Simulation summary

BaSrSnBr6 [P42nm]; r2SCAN+rVV10; DOS-weighted average of E − E_VBM over occupied Br 4p states -1.86 eV
AgCuCdSnSeS3 [P1], +3% biaxial strain in the (010) plane, other dimensions held; PET-MAD-S 1.6 (machine-learned potential); softest optical mode frequency at q = 0 (negative if unstable) 43.74 1/cm
Ca2V2O7 [P-1]; r2SCAN+rVV10, harmonic; softest cell-doubling zone-boundary phonon in r2SCAN (imaginary frequencies given as negative) 48 1/cm; largest vibrational wavenumber at the Brillouin-zone centre (r2SCAN, LO shift omitted) 955 1/cm; lowest zone-center optical phonon frequency from r2SCAN (imaginary modes shown as negative) 59 1/cm; phonon DOS centroid (r2SCAN) 389 1/cm; r2SCAN ZPE 72.3 meV/atom; ratio of upper to lower edge energy of the lowest-energy phonon gap with the r2SCAN meta-GGA (taken as 1 if gapless) 1.03
Cu3VTe3S [R3m]; r2SCAN with spin–orbit coupling (remark: The undoped crystal's own electrons and holes change the coefficient by 10 μV/K or more up to 10¹⁸ per cm³ at 600 K and up to 10¹⁹ at 900 K, and the second set's often at heavier doping and lower temperature too. Those values hang on the gap, and on giving electrons and holes the same relaxation time. r2SCAN usually makes a gap too narrow. HSE06 gives these bands a gap of 0.99 eV); intrinsic a-axis conductivity per unit relaxation time (σ_a/τ) at T = 300 K 7.8e-05 ×10¹⁸ per Ω m s; intrinsic a-axis conductivity per unit relaxation time (σ_a/τ) at T = 600 K 0.049 ×10¹⁸ per Ω m s; intrinsic a-axis conductivity per unit relaxation time (σ_a/τ) at T = 900 K 0.50 ×10¹⁸ per Ω m s; σ_c/τ (undoped, 300 K) 5.2e-05 ×10¹⁸ per Ω m s; σ_c/τ (undoped, 600 K) 0.032 ×10¹⁸ per Ω m s; σ_c/τ (undoped, 900 K) 0.36 ×10¹⁸ per Ω m s
CaAlTaO5 [C2/c], Ta on Al's site, in the growth that favours it most; r2SCAN with HSE06 band edges (remark: further charges may be stable); formation energy (charge +2, Fermi level at VBM) -7.04 eV
Ag3InGa2Se6 [I-4], vacant selenium site (Va_Se), site 8g at 0.23 0.26 0.12, in the growth that favours it most; r2SCAN+rVV10 with HSE06 band edges (remark: further charges may be stable); formation energy (charge +2, Fermi level at VBM) 1.21 eV; formation energy (charge 0, Fermi level at VBM) 1.55 eV; formation energy (charge -1, Fermi level at VBM) 2.76 eV; formation energy (charge -2, Fermi level at VBM) 4.32 eV
Nb5VCoCu [Pmm2]; r2SCAN; mass per unit volume 8.410 g cm⁻³; average distance from each atom to its closest neighbor 2.544 Å; a 5.029 Å; lattice constant b 5.030 Å; c-axis lattice parameter 4.979 Å; Cu-site bond length averaged over the 12 nearest neighbours 2.810 Å
Ta2WFe [P4/mmm]; PBEsol; maximum zone-centre vibrational frequency of the computational cell 237.3 1/cm; polycrystalline Poisson's ratio ν (Hill average) 0.349; polycrystalline longitudinal sound velocity 4.674 km/s; aggregate shear-wave velocity V_S 2.248 km/s; Debye temperature from elastic constants 303.1 K
La4TiV4O15 [C2/c]; r2SCAN; net magnetic moment μ 0.00 μ_B/atom
K2SiAs2 [Ibam], hole-type charge carriers; HSE06 with spin–orbit coupling; max. power factor/τ (T = 300 K) 9.2 ×10¹⁰ W/(m K² s); max. power factor/τ (T = 600 K) 21 ×10¹⁰ W/(m K² s); max. power factor/τ (T = 900 K) 28 ×10¹⁰ W/(m K² s)
SrPtAl [Pnma]; r2SCAN; N(E_F) 0.48 per eV per atom
CrO2F2 [P2_1/c]; r2SCAN with spin–orbit coupling; spin-splitting energy ΔE (VB) 0.00 meV; α (VB spin splitting) 0.00 eV Å; conduction-electron spin splitting 0.00 meV; SOC-induced spin-splitting parameter α (conduction band) 0.00 eV Å